First-principles data

Formula & Space group & System & Method & CBM effective mass [m0] \\
\hline
PbSrCl$_4$ & #141 & - & r2SCAN+rVV10 & 0.94 \\
ZnBeTe$_2$ & #6 & Pm site ordering, fraction of unlike pairs = 58% & TASK & 0.38 \\